DFT results

crystal & space group & system & theory & remark & result \\
\hline
Ge3Nb2 & No. 139 & - & HSE06 & - & electronic DOS in a window of about ±0.2 eV centered on the Fermi energy 0.381 states/eV per atom \\
HfPbS3 & No. 62 & conduction electrons & HSE06 + spin-orbit coupling & - & peak relaxation-time-normalized power factor at 300 K 8.9 ×10¹⁰ W/(m K² s); peak relaxation-time-normalized power factor at 600 K 26 ×10¹⁰ W/(m K² s); peak relaxation-time-normalized power factor at 900 K 42 ×10¹⁰ W/(m K² s) \\
BaK2NpTe4 & No. 10 & - & r²SCAN+rVV10 & - & barium electric field gradient (Vzz) -4.50 ×10²¹ V/m²; asymmetry parameter of the electric field gradient at Ba 1; modulus of the barium nuclear quadrupole coupling e²Qq/h 25.7 MHz; highest Ba NQR frequency 14.8 MHz \\
BiSnSbO6 & P312 & - & r2SCAN & - & E_f -1.60 eV atom⁻¹ \\
B4Bi2Cu5O14 & No. 2 & - & r2SCAN & - & convex hull distance ΔE_hull 28 meV atom⁻¹; cohesive energy Ec 5.14 eV atom⁻¹; calculated density 5.58 g cm⁻³; formation enthalpy with spin-orbit coupling -1.568 eV atom⁻¹ \\
BiHf2InO8 & No. 3 & - & r2SCAN & - & modulus of elasticity in shear 65 GPa; Young's modulus E 171 GPa \\
Hf4InRh & No. 123 & - & r2SCAN & - & C11 211 GPa; C12 84.0 GPa; C13 110 GPa; C33 133 GPa; C44 80.1 GPa; C66 63.7 GPa \\
BaZn3P3 & Pm-3n & - & r2SCAN & - & asymmetry parameter of the electric field gradient at P 0.00 \\
Hg4S3Se3Zn2 & No. 1 & - & PBEsol & - & E_f -0.38 eV atom⁻¹ \\
PtCu & I41/amd & (001) surface, 20.9 Å film & TM & - & electronic DOS in a window of about ±0.2 eV centered on the Fermi energy 0.993 states/eV per atom \\
Sn3SrTe4 & No. 65 & - & r²SCAN+rVV10 & - & E_f -0.68 eV atom⁻¹ \\
Au2Cu3Ni & No. 65 & - & r2SCAN & - & closest Ni–Cu contact distance 2.45 Å; closest Cu–Au contact distance 2.56 Å \\
C8H13ClN2O4Pd & P21/m & - & r²SCAN+rVV10 shifted to the HSE06 gap & - & direct optical absorption onset E_onset at 1 μm⁻¹ 5.42 eV; computed optical absorption onset relative to Eg 0.00 eV; direct optical absorption onset E_onset at 10 μm⁻¹ 5.88 eV; direct contribution to the absorption coefficient at 589 nm 0.00 per μm; photovoltaic efficiency limit of a 0.5 μm film from direct optical transitions 0.0 % \\
ErGaPd & No. 62 & - & r2SCAN & - & calculated density 10.00 g cm⁻³; formation energy with respect to competing phases -40 meV atom⁻¹; electronic DOS g(EF) 0.52 per eV per atom \\
Li2CaGeO4 & I-42m & Li on Ca's site & HSE06 & further charges may be stable & (+/−) defect level above the top of the valence band 0.80 eV; (+/−) defect level below the bottom of the conduction band 5.38 eV \\
Li3NpSe6V2 & No. 2 & - & HSE06 & - & computed electronic band gap 1.25 eV \\
MnO8P2Sr & No. 147 & at 300 K & r²SCAN+U & - & phonon frequency below which 50% of the heat is carried 120 cm-1; phonon frequency below which 90% of the heat is carried 436 cm-1 \\
DyI6Tb & No. 5 & - & r²SCAN+rVV10 & - & me*[010] 0.58 mₑ; electron effective mass along an axis tilted 10 degrees from [101] 0.72 mₑ; electron effective mass along an axis tilted 10 degrees from [10−1] 1.5 mₑ \\
Ba3MgNb2O9 & P-3m1 & interstitial H, in the growth that favours it most & r²SCAN with HSE06 band edges & further charges may be stable & energy of formation for net charge +1 with the electron chemical potential at the VBM -1.66 eV; energy of formation for net charge 0 with the electron chemical potential at the VBM 2.14 eV; energy of formation for net charge -1 with the electron chemical potential at the VBM 6.73 eV \\
Au2Ba2Zn & No. 12 & -1.6% biaxial strain in the (001) plane & PBEsol & - & electronic DOS in a window of about ±0.2 eV centered on the Fermi energy 0.625 states/eV per atom; E_strain 2.407 meV atom⁻¹; mean in-plane normal stress in the tension-positive convention -0.856 GPa \\
Cs2Se4UY & No. 10 & - & HSE06 & - & computed electronic band gap 0.81 eV \\
AgAuHf2 & No. 99 & - & r2SCAN & - & closest Hf–Au contact distance 2.86 Å; closest Hf–Ag contact distance 2.89 Å \\
KRuSe3Ta2 & No. 11 & - & vdW-DF3-opt2 & - & calculated density 7.66 g cm⁻³; formation energy with respect to competing phases 108 meV atom⁻¹; electronic DOS g(EF) 0.24 per eV per atom \\
Mn2FeAl3 & P4/mmm & +4.5% shear strain between [001] and [110] & SevenNet-0 (machine-learned potential) & - & lowest Γ-point phonon frequency excluding acoustic modes (imaginary reported as negative) 124.4 cm-1 \\
Fd-3m Si(100) with a P4/nmm CaHI(001) overlayer, coincidence cell 3 & - & - & r²SCAN+rVV10 & - & work of separation W_sep 0.251 J m-2; minimum atom–atom distance between film and substrate 3.50 Å; interface dipole -0.443 eV \\
Au4CaMg2Zn & No. 166 & - & r2SCAN & - & modulus of elasticity in shear 20.5 GPa; Young's modulus E 55.8 GPa; Poisson's ratio (μ) 0.36; calculated density 10.2 g cm⁻³; B 61.3 GPa; universal anisotropy 3.0 \\
GeLaNiSi & No. 63 & - & r2SCAN & - & number of 5d electrons per lanthanum atom in filled states 2.3; centre of gravity of the occupied La 5d states with respect to the Fermi energy -2.79 eV; number of 4f electrons per lanthanum atom in filled states 0.2; centre of gravity of the occupied La 4f states with respect to the Fermi energy -1.87 eV; number of 3d electrons per nickel atom in filled states 8.9; centre of gravity of the occupied Ni 3d states with respect to the Fermi energy -2.32 eV \\
Ti3Ag3Au & Cmmm & - & PET-OMat-S (machine-learned potential) & - & cell volume per atom 17.2 Å^3/atom \\
Br2Cl2CsY & No. 160 & - & r2SCAN & - & cell volume per atom 34.5 Å^3/atom \\
CrSSe & No. 186 & at 600 K & r²SCAN+rVV10 & - & phononic part of the thermal conductivity 14 W/m-K; isotopically pure κph 15 W/m-K; lattice thermal conductivity at a grain size of 100 nm 9.0 W/m-K; phonon thermal diffusivity 6.6 mm²/s; volumetric specific heat at constant volume 2.16 MJ/(m³ K); heat-capacity-weighted phonon–phonon linewidth in per cent of frequency 1.1 \\
K2SrHgF8 & P2/m & - & r²SCAN shifted to the HSE06 gap & - & refractive index at 589 nm for light polarized along b 1.38; real part of the refractive index at 589 nm with the electric field 29° off the a axis 1.43; refractive index at 35° from [001] at a wavelength of 589 nm 2.16 \\
a-O0.6667Si0.3333 & - & point defect Zn_Si & HSE06 & this method failed its lab check; a learned potential made the glass; HSE06 spreads holes too much in silica & site-to-site standard deviation of the ε(-1/-2) transition level relative to the valence band maximum 0.36 eV \\